Calculated properties

formula & space group & functional & result \\
\hline
CaZnBi2 & No. 129 & r2SCAN & photon-energy span of the hyperbolic band 1.03 eV; chroma 10; color coordinate L* 75.6; CIE a* -4; colour coordinate b* -9; lowest plasma energy ħω_p over all polarisations 0.99 eV \\
PrPd2O4 & I41/a & r2SCAN & photon-energy span of the hyperbolic band 0.29 eV; chroma 12; color coordinate L* 53; CIE a* -3; colour coordinate b* -12; lowest plasma energy ħω_p over all polarisations 0.56 eV \\
Mo9NiSi6 & No. 121 & r2SCAN & photon-energy span of the hyperbolic band 0.00 eV; chroma 5; color coordinate L* 80.3; CIE a* 2; colour coordinate b* 5; lowest plasma energy ħω_p over all polarisations 1.99 eV \\
Sc2Zr3N4 & No. 12 & r2SCAN & photon-energy span of the hyperbolic band 0.00 eV; chroma 7; color coordinate L* 80; CIE a* -3; colour coordinate b* 7; lowest plasma energy ħω_p over all polarisations 3.08 eV \\
stannite Cu2ZnGeTe4 & - & r2SCAN+rVV10 & photon-energy span of the hyperbolic band 0.00 eV; chroma 5; color coordinate L* 64; CIE a* -4; colour coordinate b* -4; flat-surface solar absorptance 66 % \\
Pr3RuGe2 & Pnma & r2SCAN & photon-energy span of the hyperbolic band 0.00 eV; chroma 4; color coordinate L* 76; CIE a* 1; colour coordinate b* 4; lowest plasma energy ħω_p over all polarisations 1.02 eV \\
ε-tetramanganese nitride & - & r2SCAN & photon-energy span of the hyperbolic band 0.00 eV; chroma 6; color coordinate L* 74.3; CIE a* -3; colour coordinate b* 5; lowest plasma energy ħω_p over all polarisations 3.26 eV \\
YCo2B2 & No. 139 & r2SCAN+rVV10 & photon-energy span of the hyperbolic band 0.00 eV; chroma 9; color coordinate L* 74; CIE a* 2; colour coordinate b* 9; lowest plasma energy ħω_p over all polarisations 3.94 eV \\